First-principles data

Ca₂PtAg (space group Fm3̄m) by r²SCAN → wavelength (dip in reflectance) 470 nm, reflectance (dip in reflectance) 41 %
CdWN₂ (space group P6₃/mmc) by r²SCAN → theoretical band gap 0.00 eV
Ca₂Ag₃Zn (space group Cm) by r²SCAN → elastic constant (C46) 4.9 GPa
MgNb₂Ni₃ (space group P4/mmm), -1.6% biaxial strain in the (001) plane by r²SCAN → lattice constant a 2.721 Å, lattice constant c 11.09 Å, density 7.811 g/cm³, mean distance to the nearest neighbour 2.657 Å, shortest distance from Ni to its first shell of neighbours 2.636 Å, longest distance from Ni to its first shell of neighbours 2.721 Å
Co(CH₄N₂S)₂(SCN)₂ (space group P1̄) by r²SCAN+rVV10 → Neel temperature 2.3 K, mean field temperature 9.5 K, Curie Weiss temperature -10 K, magnon bandwidth 1.7 meV, fastest magnon speed 0.95 km/s
Au2AgSn (space group P4/mmm) by PBEsol → bulk modulus 116 GPa
CoNb₃(PO₄)₆ (space group P1) by r²SCAN+U → elastic constant (C44) 33.3 GPa, elastic constant (C55) 29.6 GPa, elastic constant (C66) 54.0 GPa, elastic constant (C14) 3.1 GPa, elastic constant (C15) 7.5 GPa, elastic constant (C16) 1.5 GPa
Zr5Sn3B (space group P63/mcm) by r²SCAN → resistivity rise at 300 K 0.37 % per K, resistivity at 77 K 9.2 μΩ cm, resistivity of 8nm wire along best of three axes at 300 K 35 μΩ cm, current weighted mean free path at 300 K 4.8 nm, Drude lifetime at 300 K 12 fs, electronic thermal conductivity by Wiedemann Franz at 300 K 13 W/(m K)
Na₂CrIr₂S₆ (space group C2/m) by r²SCAN → volume 19.3 Å³/atom
AuGa (space group I4/mcm) by r²SCAN → plasma frequency 3.66 eV, rms Fermi velocity 8.00 ×10⁵ m/s, resistivity times mean free path 32.6 ×10⁻¹⁶ Ω m², lowest plasma frequency 3.07 eV, highest plasma frequency 4.62 eV, resistivity times mean free path along best axis 21.9 ×10⁻¹⁶ Ω m²
sphene (CaTiSiO₅) (space group C2/c), vacant oxygen site, site 4e at 0 0.07 0.25, in the growth that favours it most by r²SCAN with HSE06 band edges (remark: further charges may be stable) → formation energy with Fermi level in mid gap -2.02 eV
Cu2AuIn (space group P4/mmm) by r²SCAN → lowest optical phonon at the zone centre (negative if imaginary) 57.56 cm⁻¹